First-principles data

Q: What does SevenNet-0 (machine-learned potential) give for orthorhombic CGe4SiSn2 [Fmm2, orthorhombic] (remark: doubtful: it relaxed to a cell whose proportions differ from the given one's by over 8%)?
A: The volume of the conventional unit cell (Z = 4) is 718.1 Å³.

Task: estimate the MS0 result for ZrN [P-62m].
Answer: conventional cell volume 78.96 Å³ and number of formula units Z 3

Task: estimate the r2SCAN result for Pb2SeTe [Pmmn].
Answer: cell volume V 260.8 Å³ and number of formula units Z 2

Q: What does r²SCAN+D3(BJ) give for monoclinic AsITe [C2/m, monoclinic]?
A: The unit cell volume (12 atoms) is 383.4 Å³.

Q: What does revPBE+D3(BJ) give for MgO [Fm-3m]?
A: The conventional cell volume is 75.37 Å³ and the number of formula units Z is 4.

Task: estimate the r2SCAN result for tetragonal FeLiPt2 [P4/mmm, tetragonal].
Answer: cell volume V (Z = 1) 53.96 Å³ and volume per atom 13.49 Å³

Task: estimate the r²SCAN+rVV10 result for hexagonal Mo2PtSe2Te4 [P-6m2, hexagonal].
Answer: conventional cell volume (Z = 1) 228.2 Å³

Q: What does r2SCAN give for orthorhombic Cu2Te3 [Immm, orthorhombic]?
A: The cell volume is 267.3 Å³, the number of atoms in the cell is 10 and the volume per atom is 26.73 Å³.

Q: What does r²SCANh give for Sr2LaSbO6 [R-3]?
A: The unit-cell volume (hexagonal axes, Z = 3) is 453.9 Å³.

Q: What does PBE give for monoclinic Cu3KS2 [C2/m, monoclinic]?
A: The volume of the unit cell (24 atoms) is 440.2 Å³.

Q: What does r2SCAN give for trigonal F6Mg2Zn [P321, trigonal]?
A: The volume of the unit cell is 294.8 Å³ and the number of formula units Z is 3.

Task: estimate the PBEsol result for tetragonal Ag2GaInSe4 [I-42m, tetragonal].
Answer: unit cell volume 412.0 Å³, number of atoms in the cell 16 and volume per atom 25.75 Å³